Within r2SCAN+rVV10 with HSE06 band edges, distrontium silicide (100) on a CaIn₂P₂(0001) substrate is found to have a valence-band offset (Sr₂Si minus CaIn₂P₂) of -0.52 eV and a conduction-band offset (Sr₂Si minus CaIn₂P₂) of -0.87 eV. Within r2SCAN+rVV10 with HSE06 band edges, sodium chloride (110) on a boron arsenide (110) substrate is found to have a valence-band offset (NaCl minus BAs) of -3.63 eV and a conduction-band offset (NaCl minus BAs) of 1.30 eV. Within r2SCAN+rVV10 with HSE06 band edges, InGaAs₂(100) [zincblende (110)] on an indium phosphide (110) substrate is found to have a valence-band offset (InGaAs₂ minus InP) of 0.520 eV and a conduction-band offset (InGaAs₂ minus InP) of -0.303 eV. I-42d CdGeAs2(100) on P6322 SrTa4O11(11-20) was studied in r2SCAN+rVV10 with HSE06 band edges, where its valence-band offset (CdGeAs₂ minus SrTa₄O₁₁) equals 3.38 eV and its conduction-band offset (CdGeAs₂ minus SrTa₄O₁₁) equals -1.07 eV. strontium oxide (100) on a lead chloride (001) substrate was studied in r2SCAN+rVV10 with HSE06 band edges, where its valence-band offset (SrO minus PbCl₂) equals 0.928 eV and its conduction-band offset (SrO minus PbCl₂) equals 1.44 eV. KGa₃(112) on a cubic cadmium selenide (100) substrate was studied in r2SCAN+rVV10 with HSE06 band edges, where its valence-band offset (KGa₃ minus CdSe) equals 1.54 eV and its conduction-band offset (KGa₃ minus CdSe) equals 0.664 eV. Within r2SCAN+rVV10 with dielectric-dependent hybrid r2SCAN band edges, cadmium silicon arsenide (110) on an aluminum arsenide (110) substrate (remark: not checked against measurements) is found to have a valence-band offset (CdSiAs₂ minus AlAs) of 0.45 eV and a conduction-band offset (CdSiAs₂ minus AlAs) of -0.25 eV. germanium selenide (001) on a silver pertechnetate (001) substrate was studied in r2SCAN+rVV10 with HSE06 band edges, where its valence-band offset (GeSe minus AgTcO₄) equals 2.22 eV and its conduction-band offset (GeSe minus AgTcO₄) equals 1.03 eV. Within r2SCAN+rVV10 with HSE06 band edges, lithium selenide (110) on a trigonal silica(011̄1) substrate is found to have a valence-band offset (Li₂Se minus SiO₂) of 3.37 eV and a conduction-band offset (Li₂Se minus SiO₂) of -0.822 eV. boron arsenide (110) on a copper indium diselenide (110) substrate was studied in r2SCAN+rVV10 with HSE06 band edges, where its valence-band offset (BAs minus CuInSe₂) equals 0.51 eV and its conduction-band offset (BAs minus CuInSe₂) equals 1.52 eV. R-3m SnSb2Te4(0001) on Pnma MoO3(100) was studied in r2SCAN+rVV10 with HSE06 band edges, where its valence-band offset (SnSb₂Te₄ minus MoO₃) equals 3.13 eV and its conduction-band offset (SnSb₂Te₄ minus MoO₃) equals 0.143 eV. calcium iodide (0001) on a Sr₂PdO₃(001) substrate was studied in r2SCAN+rVV10 with HSE06 band edges, where its valence-band offset (CaI₂ minus Sr₂PdO₃) equals -2.94 eV and its conduction-band offset (CaI₂ minus Sr₂PdO₃) equals -0.693 eV.